{"compound": "S₄SnSr₃", "space_group": "Pm3̄m, No. 221", "method": "TASK", "directionally averaged hole effective mass (harmonic mean) [m_e]": 0.080}
{"compound": "PbHfSiO5", "space_group": "C2/c", "system": "on the lattice of CaHfSiO5", "method": "PBEsol", "directionally averaged hole effective mass (harmonic mean) [m_e]": 1.034}
{"compound": "Ga2SeS", "space_group": "Pm", "system": "sheet, 1 layer", "method": "r2SCAN+D3(BJ)", "remark": "doubtful", "directionally averaged hole effective mass (harmonic mean) [m_e]": 3.068}
{"compound": "H₆K₂Pd", "space_group": "Fm3̄m, No. 225", "method": "MS1", "remark": "doubtful", "directionally averaged hole effective mass (harmonic mean) [m_e]": 3.015}
{"compound": "LiNaS₄Sc₂", "space_group": "P3m1, No. 156", "system": "-1.5% equibiaxial strain in (0001)", "method": "r2SCAN", "directionally averaged hole effective mass (harmonic mean) [m_e]": 0.527, "total energy per atom referenced to zero strain [meV/atom]": 4.357, "avg. in-plane stress (+ = tension) [GPa]": -2.425}
{"compound": "Ba2CaB6O12", "space_group": "R-3", "method": "mBEEF", "directionally averaged hole effective mass (harmonic mean) [m_e]": 2.889, "median energy of optical excitations [eV]": 12.33}
{"compound": "MgSeO₄ (magnesium selenate)", "space_group": "Pmn2₁, No. 31", "method": "BLYP", "directionally averaged hole effective mass (harmonic mean) [m_e]": 2.461}
{"compound": "Ba₂Bi₂O₂S₃", "space_group": "C2/m, No. 12", "method": "r2SCAN", "remark": "doubtful", "directionally averaged hole effective mass (harmonic mean) [m_e]": 0.779}